| Formula | Space group | Method | Unit cell volume [Å³] | Number of atoms in the cell | Volume per atom [Å³] |
|---|---|---|---|---|---|
| ZrSi3O8 | Immm | SevenNet-0 (machine-learned potential) | 223.7 | 24 | 9.320 |